Computed values

1. InSiSe₃ in R3̄, No. 148, carriers: electrons: PBEsol, with HSE06's band energies electron mobility from full matrix elements, along the best axis 540 cm²/(V s), electron mobility in the basal plane 540 cm²/(V s), electron mobility along c, where the crystal is tetragonal, trigonal or hexagonal 510 cm²/(V s), weighted electron mobility, the mobility times the density-of-states mass to the power 3/2 33 cm²/(V s), momentum relaxation time of electrons 49 fs, size of the Seebeck coefficient with 10¹⁸ electrons per cm³, by that model 250 μV/K